PbCaFeTaO6 (space group F-43m); DFT-PBE; conventional cell volume (40 atoms) 515.1 Å³